Computed values

With r2SCAN+U, we obtain for PuFeSr2O6 (space group P21/c, #14) a closest Fe–O contact distance of 2.02 Å, a closest Pu–O contact distance of 2.13 Å and a closest Sr–O contact distance of 2.54 Å. With DFT (r2SCAN), we obtain for AlGa2Mg5 (space group P63/mmc, #194) a closest Ga–Al contact distance of 2.57 Å, a closest Mg–Al contact distance of 2.72 Å and a closest Mg–Ga contact distance of 2.76 Å. Calculations on CoWP (space group Pnma, #62) with DFT (r2SCAN) yield a closest Co–P contact distance of 2.16 Å and a closest W–P contact distance of 2.36 Å. Calculations on EuCrOsO6 (space group P-31c) with DFT (r2SCAN) yield a closest Os–O contact distance of 1.92 Å, a closest Cr–O contact distance of 1.94 Å and a closest Eu–O contact distance of 2.39 Å. With DFT (r2SCAN), we obtain for ScGdO2 (space group R-3m, #166) a closest Sc–O contact distance of 2.01 Å and a closest Gd–O contact distance of 2.34 Å. Calculations on CoNa2Cl4 (space group Pnma, #62) with r2SCAN+U yield a closest Co–Cl contact distance of 2.27 Å and a closest Na–Cl contact distance of 2.76 Å. Calculations on BeK4P2 (space group R-3m, #166) with r2SCAN+rVV10 yield a closest Be–P contact distance of 1.98 Å and a closest K–P contact distance of 3.24 Å. Calculations on ZnAu5 (space group P4/mmm, #123) with DFT (r2SCAN) yield a closest Au–Zn contact distance of 2.72 Å and a d_NN(Au–Au) of 2.91 Å.